First-principles data

When ordered CuAl₀.₅Ga₀.₅O₂ in P-3m1 is calculated with r²SCAN, the volume of the unit cell (8 atoms) is 83.12 Å³.
When TiIrSi₂ in Pmc2₁ is calculated with MACE-MPA-0 (machine-learned potential), the volume of the unit cell is 111.7 Å³ and the number of atoms in the cell is 8.
When Ru₃Co in Pmm2 is calculated with PBEsol, the volume of the unit cell is 50.31 Å³ and the number of formula units Z is 1.
We ran PBE on AgCuNiSn in Pmm2 and found that its volume of the unit cell (Z = 2) is 127.0 Å³.
When Ti₃Cu₂Al₃ in P3m1 is calculated with r²SCAN, the volume of the unit cell (Z = 1) is 125.7 Å³.
When Hf₄CN₃ in C2/c is calculated with PET-OMAD-S (machine-learned potential), the volume of the unit cell (Z = 4) is 370.6 Å³.
We ran r²SCAN on Zr₁₂Al₅TlN₆ in P-62m and found that its volume of the unit cell (Z = 1) is 398.6 Å³.
We ran PET-OMAD-S (machine-learned potential) on La4Lu2O9 in P3m1 (remark: doubtful: it relaxed to a cell whose proportions differ from the given one's by over 8%) and found that its volume of the unit cell (15 atoms) is 223.1 Å³.
When CuAl₇ in R-3m is calculated with EAM (force field), the volume of the unit cell (hexagonal axes, Z = 3) is 385.6 Å³ and the volume per atom is 16.06 Å³.
We ran r²SCAN on HfScN2 in P4/mmm and found that its volume of the unit cell (Z = 1) is 45.66 Å³.
We ran PET-OMAD-S (machine-learned potential) on Mg2Y3Zn in P-3m1 and found that its volume of the unit cell is 148.9 Å³ and its number of formula units Z is 1.
When YZr₂N₃ in I4/mmm is calculated with SevenNet-l3i5 (machine-learned potential), the volume of the unit cell is 156.5 Å³ and the number of formula units Z is 2.
We ran PBEsol on gallium(III) arsenide (GaAs) in I4mm and found that its volume of the unit cell is 79.88 Å³ and its number of atoms in the cell is 4.
We ran r2SCAN+U on MnScF₆ in C2/m and found that its volume of the unit cell is 600.0 Å³, its number of formula units Z is 4 and its volume per atom is 18.75 Å³.
When KSc₂Ta₃N₆ in P-6m2 is calculated with r²SCAN, the volume of the unit cell (Z = 1) is 139.8 Å³.
We ran PBEsol on α-phosphorus sesquisulfide in Pnma and found that its volume of the unit cell is 1376 Å³, its number of atoms in the cell is 56 and its volume per atom is 24.58 Å³.
We ran PBEsol on TaSiC2 in P-4m2 and found that its volume of the unit cell (4 atoms) is 48.90 Å³ and its volume per atom is 12.22 Å³.
We ran r²SCAN on Sc₂RuAuC in P4/mmm and found that its volume of the unit cell (Z = 1) is 79.85 Å³.
We ran r²SCAN on Z phase (TaCrN) and found that its volume of the unit cell is 66.15 Å³ and its number of formula units Z is 2.
We ran r²SCAN on RuIr₂ in I4/mmm and found that its volume of the unit cell (6 atoms) is 83.76 Å³.
When Al₂In₂NP₂As in Pm is calculated with r²SCAN, the volume of the unit cell is 164.5 Å³, the number of atoms in the cell is 8 and the volume per atom is 20.56 Å³.
We ran PBEsol on CsCdI₂Br in Fmmm and found that its volume of the unit cell (40 atoms) is 1510 Å³ and its volume per atom is 37.76 Å³.
When Ti₅Fe₄Zn in P4/mmm is calculated with r²SCAN, the volume of the unit cell (Z = 1) is 133.8 Å³.
We ran PBEsol+U on CaCo₂Se₄ in Fd-3m and found that its volume of the unit cell (Z = 8) is 1208 Å³.